crystal	space group	method	N(E_F) [per eV per atom]
C14 Laves phase DyTc2	-	DFT-r2SCAN	1.12
Ni5Pd4	No. 139	DFT-r2SCAN	1.12
SrNi2Ir	Pmmn	DFT-r2SCAN	0.60
Ni2AsTe2	P63/mmc	r²SCAN+rVV10	0.58